Simulation summary

ilmenite-type SnMnO3
functional: r²SCAN+U
elastic constant C15: -0.6 GPa

YCuSeS [P3m1]
functional: r²SCAN
elastic constant C11: 132 GPa
elastic constant C12: 49.9 GPa
elastic constant C13: 45.2 GPa
elastic constant C33: 122 GPa
elastic constant C44: 25.0 GPa
elastic constant C14: 8.7 GPa

kingstonite (Rh3S4)
functional: r²SCAN
elastic constant C46: -4.1 GPa

NiRh2Ir [I4/mmm]
functional: r²SCAN
elastic constant C11: 410 GPa
elastic constant C12: 214 GPa
elastic constant C13: 207 GPa
elastic constant C33: 460 GPa
elastic constant C44: 196 GPa
elastic constant C66: 196 GPa

Ag6HfF12 [R-3]
functional: r²SCAN
elastic constant C15: -1.2 GPa

trigonal Pd2MgCaGe2 [P-3m1, #164]
functional: r²SCAN
elastic constant C11: 170 GPa
elastic constant C12: 74.8 GPa
elastic constant C13: 38.5 GPa
elastic constant C33: 105 GPa
elastic constant C44: 27.8 GPa
elastic constant C14: 15.1 GPa

monoclinic IrGeAs [P21/c, #14]
functional: r²SCAN
elastic constant C44: 146 GPa
elastic constant C55: 138 GPa
elastic constant C66: 66.0 GPa
elastic constant C15: 0.7 GPa
elastic constant C25: 0.0 GPa
elastic constant C35: 0.2 GPa

rhombohedral Zn3AgY4 [R-3m, #166]
functional: r²SCAN
elastic constant C11: 119 GPa
elastic constant C12: 43.8 GPa
elastic constant C13: 38.0 GPa
elastic constant C33: 126 GPa
elastic constant C44: 30.1 GPa
elastic constant C14: -9.5 GPa

Rb3InP2 [P-1]
functional: r²SCAN+rVV10
elastic constant C11: 28.4 GPa
elastic constant C12: 10.5 GPa
elastic constant C13: 12.4 GPa
elastic constant C22: 29.5 GPa
elastic constant C23: 14.4 GPa
elastic constant C33: 34.5 GPa

cubic Bi3Sc4 [I-43d, #220]
functional: r²SCAN+rVV10
elastic constant C11: 126 GPa
elastic constant C12: 41.5 GPa
elastic constant C44: 31.2 GPa

orthorhombic BiBa2As2 [Immm, #71]
functional: r²SCAN+rVV10
elastic constant C11: 66.2 GPa
elastic constant C12: 41.9 GPa
elastic constant C13: 33.1 GPa
elastic constant C22: 70.2 GPa
elastic constant C23: 14.9 GPa
elastic constant C33: 93.7 GPa

cubic Zr4AuS8 [F-43m, #216]
functional: r²SCAN
elastic constant C11: 88.0 GPa
elastic constant C12: 54.7 GPa
elastic constant C44: 32.3 GPa

orthorhombic SnSr2S5 [P21212, #18]
functional: r²SCAN
elastic constant C11: 93.4 GPa
elastic constant C12: 29.5 GPa
elastic constant C13: 34.8 GPa
elastic constant C22: 69.8 GPa
elastic constant C23: 30.4 GPa
elastic constant C33: 75.8 GPa

hexagonal Ga3CuMg3Ge2 [P-62m, #189]
functional: r²SCAN
elastic constant C11: 125 GPa
elastic constant C12: 50.3 GPa
elastic constant C13: 39.4 GPa
elastic constant C33: 140 GPa
elastic constant C44: 25.1 GPa

YSc2Cu4Ge4 [Immm]
functional: r²SCAN
elastic constant C44: 73.4 GPa
elastic constant C55: 66.8 GPa
elastic constant C66: 89.8 GPa

monoclinic Sn2In2Se5 [C2/m, #12]
functional: r²SCAN+rVV10
elastic constant C11: 42.5 GPa
elastic constant C12: 24.5 GPa
elastic constant C13: 26.5 GPa
elastic constant C22: 59.9 GPa
elastic constant C23: 21.2 GPa
elastic constant C33: 52.8 GPa

NbRhP2 [Pnma]
functional: r²SCAN
elastic constant C11: 326 GPa
elastic constant C12: 121 GPa
elastic constant C13: 104 GPa
elastic constant C22: 358 GPa
elastic constant C23: 150 GPa
elastic constant C33: 338 GPa

Sr2TaMoO6 [P21/c]
functional: r²SCAN+U
elastic constant C11: 268 GPa
elastic constant C12: 140 GPa
elastic constant C13: 112 GPa
elastic constant C22: 268 GPa
elastic constant C23: 93.4 GPa
elastic constant C33: 316 GPa

triclinic Ba2Se3S [P1, #1]
functional: r²SCAN+rVV10
elastic constant C11: 46.9 GPa
elastic constant C12: 24.4 GPa
elastic constant C13: 30.1 GPa
elastic constant C22: 70.6 GPa
elastic constant C23: 25.7 GPa
elastic constant C33: 54.1 GPa

Pd2GeO6 [Pnnm]
functional: r²SCAN
elastic constant C44: 131 GPa
elastic constant C55: 84.4 GPa
elastic constant C66: 106 GPa

tetragonal InCuSiTe4 [I-4, #82]
functional: r²SCAN+rVV10 and r²SCAN
elastic constant C16: -1.0 GPa

triclinic C18H22N4O4 [P-1, #2]
functional: r²SCAN+rVV10
elastic constant C11: 27.1 GPa
elastic constant C12: 32.2 GPa
elastic constant C13: 15.2 GPa
elastic constant C22: 65.4 GPa
elastic constant C23: 15.6 GPa
elastic constant C33: 19.4 GPa

hexagonal AlPdNiHf [P63mc, #186]
functional: r²SCAN
elastic constant C11: 258 GPa
elastic constant C12: 128 GPa
elastic constant C13: 116 GPa
elastic constant C33: 261 GPa
elastic constant C44: 56.6 GPa

hexagonal Y(OH)3 [P63/m]
functional: r²SCAN
elastic constant C11: 116 GPa
elastic constant C12: 47.9 GPa
elastic constant C13: 63.2 GPa
elastic constant C33: 184 GPa
elastic constant C44: 31.6 GPa

SrAg2CoF8 [P1]
functional: r²SCAN+U
elastic constant C44: 24.6 GPa
elastic constant C55: 25.6 GPa
elastic constant C66: 28.1 GPa
elastic constant C14: 8.8 GPa
elastic constant C15: -4.6 GPa
elastic constant C16: 4.0 GPa

orthorhombic Hf2ScMgN4 [Imma, #74]
functional: r²SCAN
elastic constant C11: 435 GPa
elastic constant C12: 91.6 GPa
elastic constant C13: 127 GPa
elastic constant C22: 473 GPa
elastic constant C23: 115 GPa
elastic constant C33: 429 GPa

triclinic V4MgS8 [P-1, #2]
functional: r²SCAN
elastic constant C24: -4.1 GPa
elastic constant C25: 0.0 GPa
elastic constant C26: -2.5 GPa
elastic constant C34: -3.4 GPa
elastic constant C35: 0.7 GPa
elastic constant C36: 0.8 GPa

triclinic CaH4P2O8 [P-1, #2]
functional: r²SCAN
elastic constant C45: -7.3 GPa
elastic constant C46: -6.1 GPa
elastic constant C56: 1.0 GPa

orthorhombic Ir2Ru3V3 [Pmmm, #47]
functional: r²SCAN
elastic constant C11: 397 GPa
elastic constant C12: 258 GPa
elastic constant C13: 222 GPa
elastic constant C22: 400 GPa
elastic constant C23: 227 GPa
elastic constant C33: 415 GPa

monoclinic CuBiBaSe3 [P21/m, #11]
functional: r²SCAN+rVV10
elastic constant C11: 63.4 GPa
elastic constant C12: 37.1 GPa
elastic constant C13: 29.7 GPa
elastic constant C22: 95.5 GPa
elastic constant C23: 21.5 GPa
elastic constant C33: 79.9 GPa

α-Ba2P2O7
functional: r²SCAN
elastic constant C44: 27.8 GPa
elastic constant C55: 24.0 GPa
elastic constant C66: 29.5 GPa

monoclinic Bi2Sc4SbSe [P2/m, #10]
functional: r²SCAN+rVV10
elastic constant C11: 127 GPa
elastic constant C12: 38.3 GPa
elastic constant C13: 51.6 GPa
elastic constant C22: 124 GPa
elastic constant C23: 51.8 GPa
elastic constant C33: 114 GPa